Simulation summary

Crystal & Space group & Theory & Result \\
\hline
AgMg$_{5}$O$_{6}$ & C2/m & r²SCAN & electron occupation of the 4d subshell per silver atom 9.5; silver 4d band centre (filled states only, valence band top at zero) -3.46 eV; electron occupation of the 2p subshell per oxygen atom 5.4; oxygen 2p band centre (filled states only, valence band top at zero) -2.81 eV \\
Y2NiRhGa4 & Amm2 & r²SCAN & electron occupation of the 4s subshell per gallium atom 1.1; band center ε_4s − E$_{F}$ of occupied Ga states -6.64 eV; electron occupation of the 4p subshell per gallium atom 2.2; band center ε_4p − E$_{F}$ of occupied Ga states -2.87 eV \\